DFT results

r2SCAN+rVV10 gives monoclinic Ru₂BaO₇ (C2) a unit-cell volume of 308.8 Å³ and a number of atoms in the cell of 20.
GFN1-xTB (tight binding) gives tetragonal PtS (remark: doubtful: it relaxed to a cell whose proportions differ from the given one's by over 8%) a unit cell volume of 74.54 Å³ and a number of formula units Z of 2.
r2SCAN+rVV10 predicts that triclinic H₄O₉SrS₂ (P1̄) has a unit cell volume of 345.3 Å³ and a number of atoms in the cell of 32.
r²SCAN gives tetragonal Cu₂SiSe₄ (I4̄2m) a conventional cell volume of 309.0 Å³ and a number of atoms in the cell of 14.
MEAM (force field) predicts that Fe8Co3Ni (C2/m) has a unit cell volume (24 atoms) of 279.1 Å³.
PBEsol predicts that tetragonal Al₃Ru₂Nb (P4/mmm) has a conventional cell volume of 85.77 Å³ and a number of atoms in the cell of 6.
r²SCAN gives orthorhombic GaZn₅Ir₉Si₃ (Amm2) a volume of the unit cell (36 atoms) of 478.8 Å³ and a volume per atom of 13.30 Å³.
r²SCAN gives rhombohedral PbTb₂Te (R3̄m) a cell volume V (hexagonal axes, 12 atoms) of 368.2 Å³ and a volume per atom of 30.68 Å³.